Calculations on CaPdAl [No. 57] with DFT (r2SCAN) yield an unscreened plasma energy ħω_pl of 3.8 eV, an rms Fermi velocity √⟨v_F²⟩ of 0.58 ×10⁶ m/s, a ħω_ln of 17 meV, a λ-weighted rms phonon frequency √⟨ω²⟩ of 21 meV, an electron-phonon coupling constant λ times mean square phonon energy of 110 meV² and a phonon energy at which the cumulative electron-phonon coupling λ(ω) reaches half its total of 16 meV.

With DFT (r2SCAN), we obtain for HfRuSb [F-43m] an unscreened plasma energy ħω_pl of 4.2 eV, an rms Fermi velocity √⟨v_F²⟩ of 0.36 ×10⁶ m/s, a ħω_ln of 13 meV, a λ-weighted rms phonon frequency √⟨ω²⟩ of 16 meV, an electron-phonon coupling constant λ times mean square phonon energy of 180 meV² and a phonon energy at which the cumulative electron-phonon coupling λ(ω) reaches half its total of 16 meV.

Calculations on ThCr2Si2-type ScCo2Si2 with DFT (r2SCAN) yield a ħω_p,a of 3.5 eV and a c-axis plasma frequency of 5.1 eV.

Calculations on TiAl3-type TaNi3 with PBEsol + spin-orbit coupling yield an unscreened plasma energy ħω_pl of 4.3 eV, an rms Fermi velocity √⟨v_F²⟩ of 0.46 ×10⁶ m/s, a ħω_ln of 20 meV, a λ-weighted rms phonon frequency √⟨ω²⟩ of 22 meV, an electron-phonon coupling constant λ times mean square phonon energy of 79 meV² and a phonon energy at which the cumulative electron-phonon coupling λ(ω) reaches half its total of 22 meV.

With DFT (r2SCAN), we obtain for LuAgSi [No. 189] an unscreened plasma energy ħω_pl of 1.5 eV, an rms Fermi velocity √⟨v_F²⟩ of 0.36 ×10⁶ m/s, an electronic density of states N(EF) for both spin directions of 0.13 per eV per atom, an electron–phonon coupling constant λ of 0.13, a transport electron-phonon coupling constant of 0.14 and a λtr-weighted median phonon energy of 13 meV.

With DFT (r2SCAN), we obtain for L12 lanthanum tristannide an unscreened plasma energy ħω_pl of 7.2 eV, an rms Fermi velocity √⟨v_F²⟩ of 0.92 ×10⁶ m/s, a ħω_ln of 7.7 meV, a λ-weighted rms phonon frequency √⟨ω²⟩ of 9.2 meV, an electron-phonon coupling constant λ times mean square phonon energy of 94 meV² and a phonon energy at which the cumulative electron-phonon coupling λ(ω) reaches half its total of 7.2 meV.

Calculations on Ba2Bi3 [No. 71] with PBEsol + spin-orbit coupling yield an unscreened plasma energy ħω_pl of 3.3 eV, an rms Fermi velocity √⟨v_F²⟩ of 0.59 ×10⁶ m/s, a ħω_ln of 5.7 meV, a λ-weighted rms phonon frequency √⟨ω²⟩ of 7.0 meV, an electron-phonon coupling constant λ times mean square phonon energy of 33 meV² and a phonon energy at which the cumulative electron-phonon coupling λ(ω) reaches half its total of 6.7 meV.

Calculations on HfRh3Zn2 [P-3m1] with PBEsol + spin-orbit coupling yield an unscreened plasma energy ħω_pl of 3.9 eV, an rms Fermi velocity √⟨v_F²⟩ of 0.52 ×10⁶ m/s, a ħω_ln of 15 meV, a λ-weighted rms phonon frequency √⟨ω²⟩ of 18 meV, an electron-phonon coupling constant λ times mean square phonon energy of 41 meV² and a phonon energy at which the cumulative electron-phonon coupling λ(ω) reaches half its total of 16 meV.

With DFT (r2SCAN), we obtain for La2Ni2Zn [Immm] an unscreened plasma energy ħω_pl of 3.4 eV, an rms Fermi velocity √⟨v_F²⟩ of 0.33 ×10⁶ m/s, a ħω_ln of 9.0 meV, a λ-weighted rms phonon frequency √⟨ω²⟩ of 11 meV, an electron-phonon coupling constant λ times mean square phonon energy of 89 meV² and a phonon energy at which the cumulative electron-phonon coupling λ(ω) reaches half its total of 9.2 meV.

With DFT (r2SCAN), we obtain for zirconium silicon telluride [No. 129] an unscreened plasma energy ħω_pl of 3.5 eV, an rms Fermi velocity √⟨v_F²⟩ of 0.70 ×10⁶ m/s, a ħω_ln of 22 meV, a λ-weighted rms phonon frequency √⟨ω²⟩ of 28 meV, an electron-phonon coupling constant λ times mean square phonon energy of 160 meV² and a phonon energy at which the cumulative electron-phonon coupling λ(ω) reaches half its total of 27 meV.

With DFT (PBEsol), we obtain for antiperovskite manganese nickel nitride [No. 221] a Drude plasma frequency for carriers of each spin separately of 1.5 eV, a DOS at EF per spin channel of 0.68 per eV per atom, a spin-resolved e–ph coupling parameter, either spin of 0.76 and a λtr (each spin) of 0.91.

With DFT (r2SCAN), we obtain for Hf5MnZn4 [No. 123] an unscreened plasma energy ħω_pl of 2.5 eV, an rms Fermi velocity √⟨v_F²⟩ of 0.38 ×10⁶ m/s, an electronic density of states N(EF) for both spin directions of 0.30 per eV per atom, an electron–phonon coupling constant λ of 0.16, a transport electron-phonon coupling constant of 0.18 and a λtr-weighted median phonon energy of 14 meV.

Calculations on Rb2Hg7 [P-3m1] with PBEsol + spin-orbit coupling yield an unscreened plasma energy ħω_pl of 4.0 eV, an rms Fermi velocity √⟨v_F²⟩ of 0.73 ×10⁶ m/s, a ħω_ln of 3.8 meV, a λ-weighted rms phonon frequency √⟨ω²⟩ of 4.9 meV, an electron-phonon coupling constant λ times mean square phonon energy of 17 meV² and a phonon energy at which the cumulative electron-phonon coupling λ(ω) reaches half its total of 3.7 meV.

With DFT (r2SCAN), we obtain for Zr2Sb [No. 139] an unscreened plasma energy ħω_pl of 3.7 eV, an rms Fermi velocity √⟨v_F²⟩ of 0.45 ×10⁶ m/s, an electronic density of states N(EF) for both spin directions of 0.59 per eV per atom, a transport electron-phonon coupling constant of 0.44, a λtr-weighted median phonon energy of 16 meV and a phonon energy at 50% accumulation of the 77 K electrical resistivity of 12 meV.

With DFT (PBEsol), we obtain for Ni3Pt4Al [No. 139] a Drude plasma energy ħω_p in the majority-spin channel of 2.9 eV, an e–ph coupling parameter λ_maj of majority-spin electrons of 0.16, a λtr (majority spin) of 0.18, an ωp for minority-spin electrons of 2.8 eV, a N(EF) for minority spin of 0.81 per eV per atom and a spin-resolved e-ph coupling parameter λ (minority spin) of 0.37.

With DFT (r2SCAN), we obtain for Ho2NiSn6 [No. 65] a ħω_p,a of 5.6 eV, a ħω_p,b of 2.6 eV and a c-axis plasma frequency of 4.9 eV.